| compound | space group | method | remark | result |
|---|---|---|---|---|
| tetragonal Co₂Pd₂GeSi | P4mm | PBEsol | another spin order may be lower | net magnetic moment 1.37 μB per formula unit |
| rhombohedral WMo₂C₂O₂ | R-3m | PBEsol | - | net moment 0.00 μB/formula unit |
| monoclinic K₂EuSiSe₅ | P2₁/c | HSE06 | - | total magnetic moment 7.00 μB/formula unit |
| tetragonal LaMgSbAs | P4/nmm | r2SCAN | - | magnetic moment per formula unit 0.00 μB |
| trigonal RbCuAlF₆ | P312 | PBEsol | another spin order may be lower | net magnetic moment 1.00 μB/formula unit |
| monoclinic MnVO₄ | P2₁/m | PBE | - | magnetic moment 0.00 μB per formula unit |
| BaSrAmSbO6 | P-1 | r2SCAN | - | total magnetic moment 6.0 μB/formula unit |
| monoclinic BiGeC₂NH₈S₄ | P2₁ | r²SCAN+rVV10 | - | total magnetic moment 0.00 μB per formula unit |
| monoclinic Cs₂FeGaS₄ | C2 | PBE | - | total spin moment 0.00 μB/formula unit |
| trigonal WO₃ | P-3c1 | HSE06 | - | total spin moment per formula unit 0.00 μB |
| tetragonal Ba₂La₂MnO₆ | I4/mmm | PBEsol | another spin order may be lower | total magnetic moment per formula unit 3.99 μ_B |
| NbMoMn4AlSn | P4/mmm | r²SCAN+rVV10 | - | total magnetic moment per formula unit 10.86 μ_B |
| tetragonal WRe | P4₂/mmc | r2SCAN | - | magnetic moment 0.00 μB/formula unit |
| orthorhombic Co₃Cu | Cmmm | LDA | another spin order may be lower | magnetic moment 4.59 μB per formula unit |
| cubic Sc₆Os₇Al₁₆ | Fm-3m | r²SCAN+rVV10 | - | total spin moment 0.00 μB per formula unit |
| ZnFeO(PO4) | Cc | r²SCAN+U | - | net moment per formula unit 0.00 μB |
| tetragonal Zr₃VPt₁₂ | P4/mmm | r2SCAN | - | total magnetic moment 0.00 μB/formula unit |
| BeCoF5 | P4/n | r2SCAN | - | magnetic moment 0.00 μB/formula unit |
| orthorhombic Cs₂Mn₃S₄ | Ibam | r²SCAN+rVV10 | - | magnetic moment 0.00 μB per formula unit |
| monoclinic CsMnAs₂Te₇ | C2 | BLYP | another spin order may be lower | total magnetic moment per formula unit 2.68 μ_B |
| tetragonal Pb₂OF₂ | P4₂/mcm | HSE06 | - | net magnetic moment 0.00 μB/formula unit |
| Cd2Sn2SbP3 | C2 | HSE06 | - | total spin moment per formula unit 0.00 μB |
| monoclinic LiSr₃IrO₆ | C2/c | r2SCAN | - | magnetic moment per formula unit 0.00 μB |
| orthorhombic Y₂ZrO₅ | Cmcm | r2SCAN | - | total spin moment 0.00 μB per formula unit |